Simulation summary

According to PET-MAD-S 1.6+D3(BJ) (machine-learned potential), tetragonal HgBe4S5 (No. 119) has a compression modulus of 90 GPa.
According to r2SCAN with HSE06 band edges, F vacancy in LiHo3Ge2O8F2 (C2/c) (remark: further charges may be stable; 4f levels left out) has an E(+1/0) - E_VBM of 4.90 eV, an E_CBM - E(+1/0) of 1.28 eV, an E(0/−1) - E_VBM of 5.79 eV and an E_CBM - E(0/−1) of 0.39 eV.
According to r²SCAN, monoclinic La4Cu2N (No. 12) has a stiffness matrix element C46 of -1.5 GPa.
At the r2SCAN with the gap of G0W0@r2SCAN, with independent particles level, cubic Sn6SiO8 (No. 216) (gap: G0W0, wavelength: 248, period: 100, width: 30, height: 150) shows a film n at 248 nm of 2.88 and an extinction coefficient k of the film at 248 nm of 0.96.
At the r2SCAN+rVV10 with HSE06 band edges level, a Fm-3m Au(100) contact on Fm-3m LuN(100) (remark: this method failed a lab check: a barrier's change between two metals on one substrate) shows an electron Schottky barrier of 0.485 eV and a hole Schottky barrier of 0.579 eV.
At the r²SCAN level, orthorhombic Ca2AuAl (No. 38) shows a bare conduction-electron plasma energy E_p of 4.78 eV, a minimum unscreened ħω_p over polarizations of 3.27 eV, a lowest volume plasmon energy E_p of 10.10 eV, a plasmonic FOM (−Re ε/Im ε) at 633 nm of 0.79, an absorptance averaged over the solar spectrum in the opaque limit of 32 % and a VLT (10 nm film) of 47 %.
According to GGA-PBEsol, trigonal Pt2AgTe3 (No. 164) (remark: without LO-TO splitting) has a highest optical phonon frequency at Γ of 199 cm⁻¹.
At the r²SCAN level, orthorhombic Cu3TeS4 (No. 31) shows a real dielectric function ε_1(633 nm) of 3.9 and an imaginary part of the dielectric function at 633 nm of 16.
At the r²SCAN level, orthorhombic Ca4PtGa3 (No. 25) shows a shortest Pt–Ga distance of 2.51 Å, a closest Ga–Ga contact distance of 2.64 Å, a shortest Ca–Pt distance of 3.02 Å and a shortest Ca–Ga distance of 3.07 Å.
At the r2SCAN+U level, rhombohedral Mn2FeNbO6 (No. 146) (remark: without LO-TO splitting) shows a highest optical phonon frequency at Γ of 756 cm⁻¹.
According to r²SCAN, orthorhombic Tm3ScS6 (No. 22) has a ΔH_f of -2.35 eV per atom.
At the HSE06 level, the (31-2) facet of alpha-AgSbS2 (No. 15) (outermost layer 3 S, subsurface S, from the bulk band edges) shows a surface electron affinity (EA) of 3.85 eV.
At the HSE06 level, K3TaTe3S (R3m) shows a computed direct gap E_g^dir of 1.98 eV, a computed E_g^SOC of 1.88 eV and a computed E_g^dir (with SOC) of 1.88 eV.
At the r2SCAN+rVV10 level, P-6m2 WN(10-10) on Fm-3m Au(100), fit 3 shows an ideal work of separation of 1.16 J/m2, a minimum interfacial distance of 2.96 Å and a contact potential difference V_CPD of -0.0820 eV.
According to r²SCAN, YMg6Ni6 (Immm) has a hyperbolic window width of 0.00 eV and an absorptive part ε_2 of the interband dielectric function averaged from 800 to 2500 nm of 41.
At the GGA-PBEsol level, Zn3S2Se (P63mc) (at 6 GPa) shows a volume per atom of 18.9 Å³/atom.